Computed values

Task: estimate the r2SCAN meta-GGA result for BiAgCa$_4$ [C2/c].
Answer: formation energy relative to the convex hull 94 meV/atom, atomization energy per atom 2.73 eV/atom, density of states at the Fermi level 0.46 per eV per atom, bare linear specific-heat coefficient γ$_b$ 6.48 mJ/(mol K²), ρ 3.90 g/cm^3 and heat of formation with spin-orbit effects included -0.476 eV/atom

Q: What does r2SCAN meta-GGA give for Fe$_3$Nb$_4$Si$_5$ [Amm2]?
A: The formation energy relative to the convex hull is 46 meV/atom, the atomization energy per atom is 5.78 eV/atom, the density of states at the Fermi level is 0.40 per eV per atom, the bare linear specific-heat coefficient γ$_b$ is 11.4 mJ/(mol K²) and the ρ is 7.05 g/cm^3.

Task: estimate the r2SCAN meta-GGA result for Al$_5$Co$_6$Nb [Cmmm].
Answer: formation energy relative to the convex hull 39 meV/atom, atomization energy per atom 4.87 eV/atom, density of states at the Fermi level 0.34 per eV per atom, bare linear specific-heat coefficient γ$_b$ 9.6 mJ/(mol K²) and ρ 6.69 g/cm^3

Task: estimate the r²SCAN+rVV10 result for NpAg$_3$Br$_6$Cl$_2$ [C2/m].
Answer: formation energy relative to the convex hull 52 meV/atom, atomization energy per atom 3.13 eV/atom, density of states at the Fermi level 0.43 per eV per atom, bare linear specific-heat coefficient γ$_b$ 12.1 mJ/(mol K²), ρ 5.57 g/cm^3 and heat of formation with spin-orbit effects included -0.966 eV/atom

Q: What does r2SCAN meta-GGA give for Al$_4$Cu$_3$PdLa$_2$ [P-4m2]?
A: The formation energy relative to the convex hull is 46 meV/atom, the atomization energy per atom is 4.32 eV/atom, the density of states at the Fermi level is 0.70 per eV per atom, the bare linear specific-heat coefficient γ$_b$ is 16.5 mJ/(mol K²) and the ρ is 5.99 g/cm^3.

Q: What does r2SCAN meta-GGA give for In$_6$TiHf$_5$ [Immm]?
A: The formation energy relative to the convex hull is 4 meV/atom, the atomization energy per atom is 4.50 eV/atom, the density of states at the Fermi level is 0.59 per eV per atom, the bare linear specific-heat coefficient γ$_b$ is 16.6 mJ/(mol K²), the ρ is 10.74 g/cm^3 and the heat of formation with spin-orbit effects included is -0.257 eV/atom.

Q: What does r2SCAN meta-GGA give for In$_5$IrCa [P4/mmm]?
A: The formation energy relative to the convex hull is 0.0 meV/atom, the atomization energy per atom is 3.44 eV/atom, the density of states at the Fermi level is 0.32 per eV per atom, the bare linear specific-heat coefficient γ$_b$ is 5.32 mJ/(mol K²), the ρ is 8.20 g/cm^3 and the heat of formation with spin-orbit effects included is -0.414 eV/atom.

Q: What does r2SCAN meta-GGA give for Zn$_2$Pd$_9$Mg [P4/mmm]?
A: The formation energy relative to the convex hull is 44 meV/atom, the atomization energy per atom is 3.83 eV/atom, the density of states at the Fermi level is 0.95 per eV per atom, the bare linear specific-heat coefficient γ$_b$ is 26.9 mJ/(mol K²) and the ρ is 10.45 g/cm^3.